| formula | case | functional | remark | result |
|---|---|---|---|---|
| amorphous Al–O (40 at.% Al and 60 at.% O) | Al-site Ca (Ca_{Al}) | HSE | this method missed its lab check; a learned potential made the glass; only 2 of 6 sites gave a value | standard deviation of the vertical 0 → -1 trap level above the valence band edge, taken over sites 0.60 eV |
| amorphous Si–N–O (36.4 at.% Si, 18.2 at.% N and 45.5 at.% O) | O-site H (H_{O}) | HSE | this method missed its lab check in oxides; a learned potential made the glass; HSE06 spreads holes too much in silica; only 2 of 6 sites gave a value | standard deviation of the vertical -1 → 0 trap level above the valence band edge, taken over sites 0.73 eV |